Calculated properties

* CdI2-type vanadium diiodide: r2SCAN+rVV10 volume of the conventional unit cell (Z = 1) 96.64 Å³
* rhombohedral PtSr$_4$O$_6$ [R$\bar{3}$c]: DFT (PBEsol) unit cell volume (hexagonal axes, 66 atoms) 965.7 Å³, volume per atom 14.63 Å³
* hexagonal GaZr$_2$ [P6$_3$/mmc]: r2SCAN meta-GGA cell volume V (6 atoms) 119.8 Å³
* monoclinic Dy$_5$Se$_6$S [C2/m]: r2SCAN+rVV10 unit cell volume (Z = 2) 600.0 Å³
* Hf3Cu4Si2 [P-62m]: r2SCAN meta-GGA unit cell volume 134.2 Å³, number of formula units Z 1
* tetragonal AuCuAg$_2$Sb$_2$ [P$\bar{4}$m2]: HSE06 hybrid DFT conventional cell volume (6 atoms) 121.3 Å³
* rhombohedral TiPdF$_6$ [R$\bar{3}$]: HSE06 hybrid DFT conventional cell volume (hexagonal axes, Z = 3) 367.2 Å³, volume per atom 15.30 Å³
* Co2Al2Ge [P-3m1]: r2SCAN meta-GGA unit-cell volume 66.11 Å³, number of atoms in the cell 5
* tetragonal CdCsAs [P4/nmm]: PET-OMAD-S (machine-learned potential) volume of the unit cell 183.0 Å³, number of formula units Z 2
* rhombohedral TbKS$_2$ [R$\bar{3}$m]: rev-vdW-DF2 cell volume (hexagonal axes, 12 atoms) 307.4 Å³, volume per atom 25.62 Å³
* Sc2PtRh7In6 [Pm]: HSE06 hybrid DFT cell volume V 263.7 Å³, number of formula units Z 1
* K2MgZnSb2 [P-4m2]: rev-vdW-DF2 unit-cell volume 179.4 Å³, number of atoms in the cell 6
* monoclinic ordered RbCl$_{0.8}$I$_{0.2}$ [C2/m]: HSE06 hybrid DFT volume of the unit cell (20 atoms) 793.5 Å³, volume per atom 39.67 Å³
* rhombohedral Eu$_2$PI [R$\bar{3}$m]: DFT (PBE) cell volume (hexagonal axes) 379.7 Å³, number of formula units Z 3
* tetragonal ordered Cd$_{0.25}$Zn$_{0.75}$Te [I$\bar{4}$2m]: r2SCAN+rVV10 cell volume 473.8 Å³, number of atoms in the cell 16
* triclinic BiSrKTeO$_6$ [P$\bar{1}$]: r2SCAN meta-GGA conventional cell volume 293.2 Å³, number of atoms in the cell 20
* tetragonal NiPtSi$_2$ [P4mm]: DFT (PBE) unit cell volume 53.36 Å³, number of atoms in the cell 4, volume per atom 13.34 Å³
* orthorhombic ordered Sn$_{0.5}$Si$_{0.5}$ [Cmc2$_1$]: PET-MAD-S 1.6 (machine-learned potential) volume of the unit cell (8 atoms) 219.2 Å³, volume per atom 27.39 Å³
* W2MoS4Te2 [Cm]: PET-OMat-S+D3(BJ) (machine-learned potential) cell volume V 355.5 Å³, number of formula units Z 2
* hexagonal FeCsSiO$_4$ [P6$_3$]: r2SCAN meta-GGA volume of the conventional unit cell 240.5 Å³, number of formula units Z 2
* CsNa2TaSe3O [Cm]: r2SCAN meta-GGA unit cell volume (Z = 2) 463.5 Å³
* hexagonal Ga$_2$Sc [P6/mmm]: HSE12s unit cell volume (3 atoms) 53.16 Å³
* trigonal Zr$_3$C$_2$ [P$\bar{3}$m1]: r2SCAN meta-GGA cell volume (Z = 1) 78.75 Å³
* tetragonal Al$_7$Zn$_8$Mo$_3$V$_2$ [I4/mmm]: r2SCAN meta-GGA unit-cell volume 570.8 Å³, number of atoms in the cell 40
* tetragonal dimolybdenum nitride: SCAN volume of the conventional unit cell (12 atoms) 142.8 Å³, volume per atom 11.90 Å³
* Na2ScCoO4 [P2/m]: r2SCAN meta-GGA unit cell volume (Z = 1) 83.64 Å³
* TeO3 [R-3c]: PET-MAD-S 1.6 (machine-learned potential) conventional cell volume (hexagonal axes) 277.3 Å³, number of formula units Z 6
* Co5Cu7 [Cmmm]: EAM (force field) cell volume V (Z = 2) 276.4 Å³
* tetragonal indium sulphide: r2SCAN+rVV10 volume of the conventional unit cell 1894 Å³, number of formula units Z 16
* tetragonal Cs$_2$SbOF$_5$ [I4mm]: DFT-LDA cell volume V 358.4 Å³, number of atoms in the cell 18
* vacancy-ordered double perovskite cesium tin(IV) bromide: r2SCAN meta-GGA unit-cell volume 1326 Å³, number of formula units Z 4, volume per atom 36.84 Å³
* trigonal K$_3$AgS$_2$O$_8$ [P$\bar{3}$m1]: r2SCAN meta-GGA cell volume (Z = 1) 208.7 Å³, volume per atom 14.91 Å³